{"compound": "orthorhombic aluminum oxyfluoride", "space_group": "Pnma", "method": "DFT-r2SCAN", "density of states effective mass for electrons [m₀]": 0.46, "electron effective density of states (Nc) at 300 K [per cm³]": 7.9e+18, "CB1–CB2 separation [eV]": 1.90, "valence-band hole effective mass [m₀]": 3.3, "hole DOS mass m_dh [m₀]": 6.7, "VB effective density of states at 300 K [per cm³]": 4.3e+20}
{"compound": "rhombohedral VAg6F12", "space_group": "R-3", "method": "DFT-r2SCAN", "density of states effective mass for electrons [m₀]": 6.6, "electron effective density of states (Nc) at 300 K [per cm³]": 4.2e+20, "energy offset of the next same-spin conduction band [eV]": 0.15, "valence-band hole effective mass [m₀]": 17, "hole DOS mass m_dh [m₀]": 19, "VB effective density of states at 300 K [per cm³]": 2.1e+21}
{"compound": "orthorhombic TiSrSi2O7", "space_group": "Cmcm", "method": "DFT-r2SCAN", "density of states effective mass for electrons [m₀]": 7.4, "electron effective density of states (Nc) at 300 K [per cm³]": 5.1e+20, "CB1–CB2 separation [eV]": 0.00, "valence-band hole effective mass [m₀]": 1.6, "hole DOS mass m_dh [m₀]": 4.9, "VB effective density of states at 300 K [per cm³]": 2.8e+20}
{"compound": "TmAgSe2", "space_group": "P212121", "method": "DFT-r2SCAN", "density of states effective mass for electrons [m₀]": 1.3, "electron effective density of states (Nc) at 300 K [per cm³]": 3.8e+19, "CB1–CB2 separation [eV]": 0.00, "valence-band hole effective mass [m₀]": 0.61, "hole DOS mass m_dh [m₀]": 0.62, "VB effective density of states at 300 K [per cm³]": 1.2e+19}
{"compound": "C17H13BrO2Se", "space_group": "P-1", "method": "r2SCAN+rVV10", "density of states effective mass for electrons [m₀]": 2.0, "electron effective density of states (Nc) at 300 K [per cm³]": 6.9e+19, "CB1–CB2 separation [eV]": 0.07, "valence-band hole effective mass [m₀]": 7.3, "hole DOS mass m_dh [m₀]": 8.1, "VB effective density of states at 300 K [per cm³]": 5.8e+20}
{"compound": "Tl3Nd2TbTe6", "space_group": "C2/m", "method": "r2SCAN+rVV10", "density of states effective mass for electrons [m₀]": 2.2, "electron effective density of states (Nc) at 300 K [per cm³]": 8.4e+19, "CB1–CB2 separation [eV]": 0.13, "valence-band hole effective mass [m₀]": 0.22, "hole DOS mass m_dh [m₀]": 0.22, "VB effective density of states at 300 K [per cm³]": 2.5e+18}
{"compound": "trigonal PuFePbO6", "space_group": "P-31c", "method": "r2SCAN+U", "density of states effective mass for electrons [m₀]": 5.2, "electron effective density of states (Nc) at 300 K [per cm³]": 3e+20, "energy offset of the next same-spin conduction band [eV]": 0.00, "valence-band hole effective mass [m₀]": 2.9, "hole DOS mass m_dh [m₀]": 5.0, "VB effective density of states at 300 K [per cm³]": 2.8e+20}
{"compound": "orthorhombic Al2Ca3As4", "space_group": "Pnnm", "method": "DFT-r2SCAN", "density of states effective mass for electrons [m₀]": 0.67, "electron effective density of states (Nc) at 300 K [per cm³]": 1.4e+19, "CB1–CB2 separation [eV]": 0.01, "valence-band hole effective mass [m₀]": 0.48, "hole DOS mass m_dh [m₀]": 0.75, "VB effective density of states at 300 K [per cm³]": 1.6e+19}
{"compound": "triclinic C11H9NO2", "space_group": "P-1", "method": "r2SCAN+rVV10", "density of states effective mass for electrons [m₀]": 4.4, "electron effective density of states (Nc) at 300 K [per cm³]": 2.3e+20, "CB1–CB2 separation [eV]": 0.25, "valence-band hole effective mass [m₀]": 6.3, "hole DOS mass m_dh [m₀]": 7.9, "VB effective density of states at 300 K [per cm³]": 5.5e+20}
{"compound": "CsFe(SO4)2", "space_group": "P-3m1", "method": "r2SCAN+U", "density of states effective mass for electrons [m₀]": 7.9, "electron effective density of states (Nc) at 300 K [per cm³]": 5.6e+20, "energy offset of the next same-spin conduction band [eV]": 0.10, "valence-band hole effective mass [m₀]": 6.5, "hole DOS mass m_dh [m₀]": 12, "VB effective density of states at 300 K [per cm³]": 1e+21}
{"compound": "C12H7N3OS", "space_group": "Cc", "method": "r2SCAN+rVV10", "density of states effective mass for electrons [m₀]": 6.5, "electron effective density of states (Nc) at 300 K [per cm³]": 4.2e+20, "CB1–CB2 separation [eV]": 0.02, "valence-band hole effective mass [m₀]": 7.2, "hole DOS mass m_dh [m₀]": 5.0, "VB effective density of states at 300 K [per cm³]": 2.8e+20}
{"compound": "C7H13Cl2N3O2", "space_group": "P21", "method": "r2SCAN+rVV10", "density of states effective mass for electrons [m₀]": 5.2, "electron effective density of states (Nc) at 300 K [per cm³]": 3e+20, "CB1–CB2 separation [eV]": 0.11, "valence-band hole effective mass [m₀]": 13, "hole DOS mass m_dh [m₀]": 11, "VB effective density of states at 300 K [per cm³]": 8.6e+20}
{"compound": "monoclinic C12H9ClN4O6", "space_group": "P21", "method": "r2SCAN+rVV10", "density of states effective mass for electrons [m₀]": 7.9, "electron effective density of states (Nc) at 300 K [per cm³]": 5.6e+20, "CB1–CB2 separation [eV]": 0.00, "valence-band hole effective mass [m₀]": 18, "hole DOS mass m_dh [m₀]": 9.1, "VB effective density of states at 300 K [per cm³]": 6.9e+20}
{"compound": "orthorhombic ZrAg2CaF8", "space_group": "Pmmm", "method": "DFT-r2SCAN", "density of states effective mass for electrons [m₀]": 0.67, "electron effective density of states (Nc) at 300 K [per cm³]": 1.4e+19, "CB1–CB2 separation [eV]": 0.65, "valence-band hole effective mass [m₀]": 13, "hole DOS mass m_dh [m₀]": 14, "VB effective density of states at 300 K [per cm³]": 1.4e+21}
{"compound": "monoclinic WLaBa2O6", "space_group": "P21/c", "method": "r2SCAN+U", "density of states effective mass for electrons [m₀]": 0.73, "electron effective density of states (Nc) at 300 K [per cm³]": 1.6e+19, "energy offset of the next same-spin conduction band [eV]": 0.03, "E_CBM(opposite spin) − E_CBM [eV]": 0.38, "valence-band hole effective mass [m₀]": 4.3, "hole DOS mass m_dh [m₀]": 5.9}
{"compound": "monoclinic potassium hexabromostannate", "method": "r2SCAN+rVV10", "density of states effective mass for electrons [m₀]": 0.62, "electron effective density of states (Nc) at 300 K [per cm³]": 1.2e+19, "CB1–CB2 separation [eV]": 0.67, "valence-band hole effective mass [m₀]": 3.5, "hole DOS mass m_dh [m₀]": 7.3, "VB effective density of states at 300 K [per cm³]": 5e+20}